According to HSE, cubic intermetallic HfRuCoAl in F-43m has a volume of the conventional unit cell (Z = 4) of 227.5 Å³.

At the GGA-PBEsol level, hexagonal scandium gold zinc silicide Sc3AuZn3Si2 in P-62m shows a conventional cell volume (Z = 1) of 149.1 Å³.

According to r²SCAN+rVV10, cubic intermetallic LiLuNiSn in F-43m has a unit cell volume of 261.3 Å³ and a number of formula units Z of 4.

At the PET-MAD-S 1.6+D3(BJ) (machine-learned potential) level, 2H β-gallium(II) selenide shows a unit cell volume of 195.3 Å³, a number of formula units Z of 4 and a volume per atom of 24.42 Å³.

At the GGA-PBEsol level, tetragonal intermetallic Rh2Au3 in I4/mmm shows a conventional cell volume (Z = 2) of 155.9 Å³.

According to MS0, tetragonal silver mercury indium telluride AgHg2InTe4 in I-42m has a unit cell volume (Z = 2) of 540.3 Å³.

According to r²SCAN, Pd7In3 in C2/m has a unit cell volume (Z = 2) of 325.6 Å³ and a volume per atom of 16.28 Å³.

At the CHGNet 0.3.0 (machine-learned potential) level, Sr in Im-3m shows a cell volume of 108.0 Å³ and a number of atoms in the cell of 2.

At the r²SCAN+rVV10 level, rhombohedral tantalum nickel silicide TaNiSi in R-3m shows a conventional cell volume (hexagonal axes) of 268.3 Å³ and a number of formula units Z of 6.

At the GGA-PBEsol level, orthorhombic K3Na6As2P in Immm shows a unit cell volume of 577.7 Å³ and a number of atoms in the cell of 24.

According to HSE, eta-AuSn4 in Ccce has a cell volume of 506.0 Å³, a number of atoms in the cell of 20 and a volume per atom of 25.30 Å³.

At the r²SCAN+rVV10 level, monoclinic Ag2HgSnSeS3 in Cm shows a unit cell volume (16 atoms) of 400.0 Å³ and a volume per atom of 25.00 Å³.